Calculations on A15 V3Pt (space group Pm-3n) with LDA yield a formation energy of -0.46 eV/atom. Calculations on trigonal PbBeF<sub>4</sub> (space group P-3m1) with HSE06+D3 yield a formation energy of -2.79 eV/atom. Calculations on hexagonal Ti<sub>2</sub>V<sub>3</sub>P<sub>3</sub> (space group P6<sub>3</sub>/mcm) with r2SCAN yield a formation energy of -0.93 eV/atom. Calculations on monoclinic Ni<sub>7</sub>O<sub>8</sub> (space group P2/m) with r2SCAN+U yield a formation energy of -1.09 eV/atom. Calculations on orthorhombic Cr<sub>2</sub>MnB<sub>3</sub> (space group Cmcm) with PBE yield a formation energy of -0.51 eV/atom. Calculations on Al12P10SbAs (space group Amm2) with PET-MAD-S 1.6 (machine-learned potential) yield a formation energy of -0.66 eV/atom. Calculations on trigonal Sc<sub>5</sub>Ti<sub>3</sub>C<sub>2</sub> (space group P-3m1) with PBE yield a formation energy of -0.34 eV/atom. Calculations on NaBaFeH7 (space group Pmn21) with r2SCAN yield a formation energy of -0.33 eV/atom. Calculations on cubic ScTiCo<sub>2</sub> (space group Fm-3m) with r2SCAN yield a formation energy of -0.34 eV/atom. With r2SCAN+rVV10, we obtain for rhombohedral Ca<sub>2</sub>Rh<sub>3</sub>Ir (space group R-3m) a formation energy of -0.44 eV/atom. With r2SCAN, we obtain for monoclinic CuBSeS (space group Cc) a formation energy of -0.31 eV/atom. Calculations on Heusler Ru<sub>2</sub>VGa with r2SCAN+rVV10 yield a formation energy of -0.56 eV/atom.